Computed values

[r2SCAN+rVV10] monoclinic calcium metavanadate (CaV₂O₆) (C2/m): unit cell volume = 241.9 Å³, number of formula units Z = 2, volume per atom = 13.44 Å³
[MACE-MPA-0 (machine-learned potential)] tetragonal Pd₄GeSi (P4/mmm): unit cell volume = 97.69 Å³, number of formula units Z = 1
[MACE-MPA-0 (machine-learned potential)] V3PdCd8 (P4/mmm) (remark: not the ground state): unit cell volume (12 atoms) = 229.8 Å³
[optB88-vdW] rhombohedral Na₄Rh₂HgSi (R3m): unit cell volume (hexagonal axes, Z = 3) = 432.3 Å³
[DFT (PBEsol)] rhombohedral BaMgTe₂ (R3m): unit cell volume (hexagonal axes, Z = 3) = 393.9 Å³
[HSE12s] Y5ScNi2Zn4 (C2/m): unit cell volume = 508.8 Å³, number of atoms in the cell = 24
[MACE-MPA-0 (machine-learned potential)] tetragonal Li₂SrTa₂Se₇ (I4/mmm): unit cell volume = 561.0 Å³, number of formula units Z = 2
[r2SCAN meta-GGA] tetragonal Dy₅Bi₄Te (I4/m): unit cell volume (20 atoms) = 616.0 Å³, volume per atom = 30.80 Å³
[r2SCAN meta-GGA] tetragonal Mg₄RhNi (P4/mmm): unit cell volume (6 atoms) = 100.2 Å³
[r2SCAN+rVV10] CsNa2Pb2Br7 (I4/mmm): unit cell volume = 823.0 Å³, number of formula units Z = 2
[PET-OMAD-S (machine-learned potential)] rhombohedral Mg₄STe₃ (R3m): unit cell volume (hexagonal axes) = 728.8 Å³, number of formula units Z = 3, volume per atom = 30.37 Å³
[AM05] hexagonal Sr₂Ni₄Mg₃Zn₃ (P6/mmm): unit cell volume = 218.1 Å³, number of atoms in the cell = 12
[DFT (PBE)] tetragonal NbCo₂Al (P4/mmm): unit cell volume (4 atoms) = 51.39 Å³
[r2SCAN+rVV10] YSbSe2 (R-3m): unit cell volume (hexagonal axes) = 681.1 Å³, number of atoms in the cell = 24
[r2SCAN+rVV10] hexagonal MoB₂S₄ (P6̄): unit cell volume = 790.4 Å³, number of atoms in the cell = 49, volume per atom = 16.13 Å³
[DFT (PBEsol)] KCdFBrCl (P1): unit cell volume = 531.6 Å³, number of atoms in the cell = 20
[r2SCAN meta-GGA] tetragonal BaRhAsF (P4/nmm): unit cell volume (Z = 2) = 165.3 Å³
[HSE06 hybrid DFT] tetragonal TlGa₃N₄ (I4̄2m): unit cell volume (Z = 2) = 201.6 Å³
[LAK] manganese germanium diphosphide chalcopyrite: unit cell volume (Z = 4) = 346.6 Å³
[r2SCAN+rVV10] monoclinic Ta₃MoS₈ (Cm): unit cell volume = 459.6 Å³, number of atoms in the cell = 24
[MS2] tetragonal Sr₂HfRuO₆ (P4/mmm): unit cell volume = 129.5 Å³, number of formula units Z = 1
[SevenNet-l3i5 (machine-learned potential)] CaTl2Br4 (C2/m): unit cell volume (14 atoms) = 503.7 Å³, volume per atom = 35.98 Å³
[PET-OMat-S+D3(BJ) (machine-learned potential)] monoclinic bismuth sulfide (Bi₂S₃) (P2₁/c): unit cell volume = 494.1 Å³, number of atoms in the cell = 20
[MACE-MPA-0 (machine-learned potential)] cubic uranium antimonide (USb) (Fm3̄m): unit cell volume (Z = 4) = 238.8 Å³
[r2SCAN meta-GGA] trigonal RbIrPbH₆ (P3m1): unit cell volume (Z = 1) = 129.2 Å³
[DFT (PBE)] Ag5In3Sb4 (Pmm2): unit cell volume (Z = 1) = 294.7 Å³
[MACE-MPA-0 (machine-learned potential)] tetragonal copper(II) sulfide (CuS) (P4₂/mmc): unit cell volume = 72.10 Å³, number of atoms in the cell = 4
[BLYP] MgInSnSb (P4mm): unit cell volume = 119.1 Å³, number of atoms in the cell = 4
[PET-OMat-S (machine-learned potential)] monoclinic Ba₂Mg₃Hf₂Co₂ (P2/m): unit cell volume (Z = 1) = 225.9 Å³
[DFT-LDA] HfAg3C (Pm-3m): unit cell volume (Z = 1) = 76.86 Å³
[DFT (PBEsol)] tetragonal Cd₃STe₂ (I4/mmm): unit cell volume = 299.0 Å³, number of formula units Z = 2
[r2SCAN meta-GGA] Na6ZnS4 (P63mc): unit cell volume = 468.1 Å³, number of atoms in the cell = 22, volume per atom = 21.28 Å³